Computed values

With HSE06 hybrid DFT, we obtain for the HfN (11-20) surface in P6_3/mmc (film thickness 4.7 Å) (remark: doubtful) a density of states within about 0.2 eV of the Fermi level of 0.226 states/eV per atom.
With r2SCAN meta-GGA, we obtain for Ca2Au2Zn3 in C2/m a mean Bader charge (Ca) of 1.39 e, a mean Bader charge (Au) of -1.32 e and a mean Bader charge (Zn) of -0.05 e.
With r2SCAN+rVV10, we obtain for In0.83Si0.17O1.58 glass (remark: a learned potential made the glass; this method failed its lab check; its conductivities tend to be low) a Allen-Feldman thermal conductivity at 300 K of 0.707 W/(m K) and a thermal diffusivity at 300 K of 0.294 mm²/s.
Calculations on ScInSe3 in Cmc2_1 with r2SCAN and r2SCAN+rVV10 yield a largest Pockels coefficient of 2.02 pm/V, a largest n3r of 57.1 pm/V and a largest n3r over the permittivity along the field of 2.88 pm/V.
Calculations on KCdGeBr5 in C2/c with r2SCAN+rVV10 yield an energy above hull of 67 meV/atom, a cohesive energy of 2.77 eV/atom and a density of 3.90 g/cm³.
Calculations on the LaPd2O4 (001) surface in I4_1/a (a half-occupied layer of La termination above 2 O) with r2SCAN meta-GGA yield a surface energy of 1.84 J/m².
Calculations on Zr2SnPtS8 in P3m1 (in the Ti2SnPtS8 lattice) with r2SCAN+rVV10 (remark: without LO-TO splitting) yield a top optical phonon of 391 cm⁻¹.
With r2SCAN meta-GGA, we obtain for ordered Mg0.5Zn1.5Ag in Fmmm a resistivity times mean free path along worst axis of 15.9 ×10⁻¹⁶ Ω m².
With r2SCAN meta-GGA, we obtain for EuPdZn in Pnma a field gradient Vzz (Eu) of 3.00 ×10²¹ V/m², a field gradient's asymmetry (Eu) of 0.82, a quadrupole coupling size (Eu) of 65.4 MHz, a highest NQR line (Eu) of 17.8 MHz, a field gradient Vzz (Pd) of 6.46 ×10²¹ V/m² and a field gradient's asymmetry (Pd) of 0.60.
Measurements on TmTe (Fm-3m) find a C44 of 18.6 GPa. Calculations on rock-salt TmTe in Fm-3m (4f states included as valence states) with HSEsol yield an elastic constant C33 of 104 GPa, an elastic constant C44 of 20.2 GPa and an elastic constant C66 of 20.2 GPa.
With r2SCAN meta-GGA, we obtain for La2Pd4GaSb3 in P-4m2 a unscreened plasma energy of free electrons of 4.26 eV, a least unscreened plasma energy over polarisations of 3.44 eV, a lowest plasmon of 12.46 eV, a sunlight absorbed by an opaque piece of 46 %, a daylight through a 10 nm film of 34 % and a width of hyperbolic range of 0.00 eV.
With DFT (PBEsol), we obtain for a neutral I-on-Pd antisite in rubidium hexaiodopalladate(IV) (Rb2PdI6) in I4/m (36-atom host supercell) a calculated gap between filled and empty levels of 0.000 eV.
Calculations on La2RuOsP2O2 in P-4m2 with r2SCAN meta-GGA yield a plasma frequency of 2.66 eV, a rms Fermi velocity of 5.13 ×10⁵ m/s, a resistivity times mean free path of 37.8 ×10⁻¹⁶ Ω m², a lowest plasma frequency of 0.33 eV, a highest plasma frequency of 3.26 eV and a resistivity times mean free path along best axis of 25.5 ×10⁻¹⁶ Ω m².
With r2SCAN meta-GGA, we obtain for Ir2In3 in Immm a shear modulus of 49.8 GPa, a Young's modulus of 134 GPa, a Poisson ratio of 0.34, a density of 12.7 g/cm³, a hydrostatic bulk modulus of 133 GPa and a universal anisotropy index of 0.74.
Calculations on Sr2Pd5Si3 in Ibam with r2SCAN meta-GGA yield an absorption of a small sphere in water (400 to 700 nm) of 31 μm²/μm³ and an absorption of a small sphere in water (700 to 1350 nm) of 5.1 μm²/μm³.
Calculations on the (100) facet of sillimanite (Al2SiO5) (2 O termination above AlSi, from the bulk band edges) with r2SCAN meta-GGA yield a surface electron affinity of 3.26 eV.